First-principles data

VFe [Pm-3m] by LDA => net moment 0.69 μB/formula unit
Fe4Pd5 [I4/mmm, #139] by HSE12 => net moment 15.43 μB/formula unit
TiSb12O20 [I23, #197] by r²SCAN => net moment 0.00 μB/formula unit
FePt4Ni3 [P-4m2, #115] by PBE (remark: another spin order may be lower) => net moment 6.01 μB/formula unit
BiIrSe [P213, #198] by r2SCAN+rVV10 => net moment 0.00 μB/formula unit
LaTaN2 [P4/nmm, #129] by PBE => net moment 0.00 μB/formula unit
Y2Te3O12 [Pbcn, #60] by HSE06 => net moment 0.00 μB/formula unit
WMnPd4 [P4/mmm, #123] by PBEsol+SOC (remark: not the ground state) => net moment 4.50 μB/formula unit
YPd3Pt2 [P6/mmm, #191] by PBE => net moment 0.00 μB/formula unit
BaBiBS4 [C2/m] by r2SCAN+rVV10 => net moment 0.00 μB/formula unit
Fe3Pt2Mn3 [P-4m2] by LDA (remark: not the ground state) => net moment 15.28 μB/formula unit
Ba8Pt5 [Amm2, #38] by r²SCAN => net moment 0.00 μB/formula unit
Hf5MnZn4 [P4/mmm, #123] by r²SCAN => net moment 0.00 μB/formula unit
Si2B7P7 [R3m, #160] by r²SCAN => net moment 0.00 μB/formula unit
Chevrel phase LuMo6S8 by r²SCAN => net moment 0.00 μB/formula unit
C4H4I2 [P-1, #2] by r2SCAN+rVV10 => net moment 0.00 μB/formula unit
Ca5Ti2N6 [C2/c, #15] by HSE06 => net moment 0.00 μB/formula unit
TiVRuSn [F-43m, #216] by PBEsol+SOC => net moment 2.91 μB/formula unit
Ca5Cr3O12 [Pnma, #62] by r²SCAN => net moment 4.0 μB/formula unit
B2O3-II by r²SCAN => net moment 0.00 μB/formula unit
Zr4NiGe [I422] by r²SCAN => net moment 0.00 μB/formula unit
HgAu2SiTe4 [I222, #23] by r2SCAN+rVV10 => net moment 0.00 μB/formula unit
Fe2PtNi [P2/m, #10] by PBE (remark: another spin order may be lower) => net moment 6.41 μB/formula unit
MnCo2Al4 [R-3m, #166] by BLYP (remark: not the ground state) => net moment 3.02 μB/formula unit